DFT results

Zn5S2SeTe2 (Cm), +2% biaxial strain in the (001) plane by HSE -> longest Zn bond length in the first coordination shell 2.690 Å, out-of-plane strain normal to (001) -1.853 %
CaCdZn2S4 (Amm2), +1.5% uniaxial strain along [100] by r²SCAN -> longest Zn bond length in the first coordination shell 2.407 Å, avg. transverse strain εT -0.462 %